Calculated properties

γ-Ba₄Ta₂O₉ in P6₃/m, (0001)-oriented surface, top layer half a layer of Ba, then 3 O by DFT-r2SCAN => outward relaxation of surface Ba atoms relative to the slab center -0.31 Å
Sn₅O₂(PO₄)₂ in P-1, (110)-oriented surface, top layer O, then Sn by DFT-r2SCAN => outward relaxation of surface O atoms relative to the slab center -0.91 Å